At the r²SCAN+U level, triclinic MnV<sub>3</sub>(PO<sub>4</sub>)<sub>6</sub> (space group P1) shows a shear modulus of 48.7 GPa, a modulus of elasticity of 117 GPa, a transverse contraction ratio of 0.21, a calculated density of 3.07 g cm⁻³, a bulk modulus of elasticity of 66.1 GPa and an A^U of 0.63.